Computed values

tetragonal SmPdSb$_2$ [P4/nmm, no. 129] / r2SCAN meta-GGA / energy below which phonons contribute half of the electrical resistivity at 77 K 8.5 meV
ZnAl3 [R-3m] / r2SCAN meta-GGA / energy below which phonons contribute half of the electrical resistivity at 77 K 14 meV
hexagonal ThRh$_2$ [P6$_3$/mmc, no. 194] / PBEsol + SOC / energy below which phonons contribute half of the electrical resistivity at 77 K 9.4 meV
orthorhombic CaMg$_2$Rh [Pnma, no. 62] / r2SCAN meta-GGA / energy below which phonons contribute half of the electrical resistivity at 77 K 11 meV
orthorhombic BaNiGe [Pnma, no. 62] / r2SCAN meta-GGA / energy below which phonons contribute half of the electrical resistivity at 77 K 10 meV
tetragonal HfCo$_2$Si$_2$ [I4/mmm, no. 139] / r2SCAN meta-GGA / energy below which phonons contribute half of the electrical resistivity at 77 K 14 meV
rhombohedral Mg$_2$Ni$_3$P [R$\bar{3}$m, no. 166] / r2SCAN meta-GGA / energy below which phonons contribute half of the electrical resistivity at 77 K 20 meV
hexagonal HfTiB$_4$ [P6/mmm, no. 191] / r2SCAN meta-GGA / energy below which phonons contribute half of the electrical resistivity at 77 K 21 meV
cubic ScIr$_3$B [Pm$\bar{3}$m, no. 221] / r2SCAN meta-GGA / energy below which phonons contribute half of the electrical resistivity at 77 K 11 meV
hexagonal LaAuIn [P$\bar{6}$2m, no. 189] / r2SCAN meta-GGA / energy below which phonons contribute half of the electrical resistivity at 77 K 8.4 meV
Pt2Ge [I4/mmm] / PBEsol + SOC / energy below which phonons contribute half of the electrical resistivity at 77 K 6.5 meV
MgPt5As [P4/mmm] / PBEsol + SOC / energy below which phonons contribute half of the electrical resistivity at 77 K 11 meV
rhombohedral WMo$_3$ [R$\bar{3}$m, no. 166] / r2SCAN meta-GGA / energy below which phonons contribute half of the electrical resistivity at 77 K 22 meV